First-principles data

We ran SevenNet-l3i5 (machine-learned potential) on trigonal AlY₃Mg₂ (P3̄m1) and found that its formation energy per atom is -0.24 eV/atom.
We ran mTASK on monoclinic Ag₅Te₂Cl (C2/m) (on the lattice of Ag5Se2Cl) and found that its computed direct gap Eg,dir is 1.631 eV.
We ran HSE06 with spin–orbit coupling on conduction electrons in orthorhombic Li₂O₂ (Immm) and found that its max. power factor/τ (T = 300 K) is 20 ×10¹⁰ W/(m K² s), its max. power factor/τ (T = 600 K) is 56 ×10¹⁰ W/(m K² s) and its max. power factor/τ (T = 900 K) is 92 ×10¹⁰ W/(m K² s).
We ran r²SCAN on cubic Ir₆Bi₄O₁₉ (I23) and found that its computed band gap Eg is 0.00 eV.
We ran r2SCAN+rVV10 with HSE06 band edges on I4/mmm Ba4Sb2O(001) on P63mc ZnO(10-10) and found that its barrier height for holes going from Ba₄Sb₂O to ZnO is 2.26 eV and its barrier height for electrons going from ZnO to Ba₄Sb₂O is 0.69 eV.
We ran r2SCAN+rVV10 on alumohydrocalcite (CaAl₂(CO₃)₂(OH)₄·4H₂O) and found that its bulk-to-shear modulus ratio is 2.28, its longitudinal elastic wave velocity (vl) is 6.20 km s⁻¹, its shear wave velocity is 3.26 km s⁻¹, its average speed of sound is 3.65 km s⁻¹, its Debye characteristic temperature is 538 K and its minimum lattice contribution to the thermal conductivity is 1.7 W m-1 K-1.
We ran r2SCAN+rVV10 on ZrPtSSe3 (P3m1) (+0.75% biaxial strain in the (0001) plane) and found that its computed band gap Eg is 0.29 eV.
We ran r²SCAN on monoclinic ordered Zn₀.₂₅Cd₀.₇₅S₀.₂₅Se₀.₅Te₀.₂₅ (Cm) (+3% uniaxial strain along [010]) and found that its elastic strain energy is 3.626 meV atom⁻¹ and its σ (uniaxial, tension positive) is 1.384 GPa.
We ran r²SCAN on the CoZn₁₃/Si(001) metal-semiconductor junction and found that its interfacial energy is 0.94 J m-2.
When tetragonal Mg₃Se₂Te (I4̄m2) is calculated with GGA-PBEsol, the GH is 13.57 GPa, the VRH Young's modulus is 36.89 GPa, the C11 is 67.13 GPa, the C12 is 26.89 GPa and the C13 is 38.48 GPa.
We ran PBEsol with spin–orbit coupling on tetragonal SnRhPt₂ (P4/mmm) and found that its dimensionless electron–phonon coupling (EPC) strength λ is 0.38, its Σλ_ν/λ for the three lowest phonon branches (ν = 1–3) is 39 %, its superconducting Tc is 0.15 K, its anisotropic Tc is 0.22 K, its Tc^McMillan is 0.17 K and its superconducting transition temperature from the Allen–Dynes formula is 0.17 K.
We ran r²SCAN on monoclinic AlIn₂B₂N₅ (Cm) and found that its a-axis lattice constant is 9.728 angstrom, its b-axis length is 2.998 angstrom, its unit-cell parameter c is 7.689 angstrom, its mass density is 5.755 g/cm³, its average nearest-neighbor distance ⟨dNN⟩ is 1.748 angstrom and its β (conventional cell) is 116.3 °.